Simulation summary

| crystal | space group | method | result |
|---|---|---|---|
| A15 Nb3Si | - | LDA | volume of the conventional unit cell 127.1 Å³; number of atoms in the cell 8 |
| Li4CuNBrCl | Imm2 | HSE06 | volume of the conventional unit cell (Z = 2) 263.1 Å³ |
| Be5BO5N | P3m1 | r2SCAN | volume of the conventional unit cell 80.04 Å³; number of atoms in the cell 12 |
| NaBaRu2O8 | C2/m | r2SCAN | volume of the conventional unit cell 392.9 Å³; number of formula units Z 2; volume per atom 16.37 Å³ |
| MgAl2O4 | Cmcm | r2SCAN | volume of the conventional unit cell 238.6 Å³; number of formula units Z 4 |
| Hf4GaC2Te | P-6m2 | r2SCAN | volume of the conventional unit cell (Z = 1) 135.0 Å³ |
| PbInTe2 | R-3m | PBE | volume of the conventional unit cell (hexagonal axes) 398.2 Å³; number of atoms in the cell 12; volume per atom 33.18 Å³ |
| Mg2CdTe3 | Cmc21 | r2SCAN | volume of the conventional unit cell (24 atoms) 820.8 Å³; volume per atom 34.20 Å³ |
| AuAl2TiS5 | Pc | r2SCAN+rVV10 | volume of the conventional unit cell (Z = 8) 1384 Å³ |
| Nb3CN | Fddd | r2SCAN | volume of the conventional unit cell (80 atoms) 1022 Å³ |
| TaMoN | P4/nmm | rev-vdW-DF2 | volume of the conventional unit cell (Z = 2) 73.74 Å³ |
| PdTaBO6 | C2/c | r2SCAN | volume of the conventional unit cell 1433 Å³; number of formula units Z 16; volume per atom 9.950 Å³ |